Simulation summary

Q: What does r2SCAN meta-GGA give for C49 hafnium disilicide [Cmcm, #63]?
A: The unit cell volume (12 atoms) is 194.4 Å³.

Q: What does r2SCAN meta-GGA give for MgCd<sub>3</sub>SeTe<sub>2</sub>S [Pm, #6]?
A: The unit-cell volume (8 atoms) is 244.0 Å³.

Task: estimate the r²SCAN+D3(BJ) result for NbAl<sub>2</sub> [P6/mmm, #191].
Answer: volume of the unit cell (Z = 1) 47.77 Å³ and volume per atom 15.92 Å³

Q: What does r²SCAN+rVV10 give for Sr<sub>2</sub>ZnGeN [P2<sub>1</sub>/m, #11]?
A: The unit cell volume (10 atoms) is 229.4 Å³.

Task: estimate the r²SCAN+rVV10 result for Mn<sub>4</sub>SnTe<sub>2</sub> [P4/nmm, #129].
Answer: cell volume (Z = 2) 359.8 Å³

Q: What does r2SCAN meta-GGA give for AgO3Se [#11]?
A: The unit cell volume is 249.1 Å³ and the number of atoms in the cell is 20.

Q: What does r2SCAN meta-GGA give for CoGeSb [P2<sub>1</sub>/c, #14]?
A: The cell volume is 210.1 Å³ and the number of formula units Z is 4.

Q: What does GFN1-xTB (tight binding) give for In<sub>4</sub>P<sub>2</sub>AsBi [P1, #1]?
A: The unit-cell volume is 242.2 Å³ and the number of atoms in the cell is 8.